formula	space group	system	functional	net moment [μB/atom]
Ag2CoNiAl4	P4mm	on the lattice of Ru2CoNiAl4	rVV10	0.08
Co5Ir intermetallic	C2/m	-	r²SCAN	1.75
NaInGe	P4/nmm	-	r²SCAN	0.00
LaPS	Pnma	-	r²SCAN	0.00
Na2MgSnS4 (sodium magnesium tin sulfide)	I-4	-	r²SCAN	0.00
NiRhVS4 (nickel rhodium vanadium sulfide)	Imma	-	r²SCAN	0.03
Hf6VN7 (hafnium vanadium nitride)	R-3	-	r²SCAN	0.00
HgTaI6 (mercury tantalum iodide)	C2/m	-	r2SCAN+rVV10	0.00